Calculated properties

[GGA-PBEsol] Si8TaTi3 (space group Pmm2): unit-cell volume = 168.9 Å³, number of formula units Z = 1, volume per atom = 14.08 Å³
[BLYP] PdAuCuIn (space group Pmmm): volume of the unit cell (4 atoms) = 71.69 Å³